{"formula": "AgF₁₀LiTe₂", "sg": "P2/c", "xc": "r²SCAN+D4", "conventional cell volume (Z = 2) [Å³]": 406.8}
{"formula": "BaSrW₂O₈ (barium strontium tungsten oxide)", "sg": "I-4", "xc": "LDA", "unit cell volume [Å³]": 355.3, "number of formula units Z": 2}
{"formula": "LiSmGe (lithium samarium germanide)", "sg": "P-62m", "xc": "r²SCAN", "unit cell volume [Å³]": 194.0, "number of formula units Z": 3, "volume per atom [Å³]": 21.55}
{"formula": "Cs₂ThTe₃ (cesium thorium telluride)", "sg": "C2/m", "xc": "r²SCAN+rVV10", "volume of the unit cell (Z = 4) [Å³]": 1079}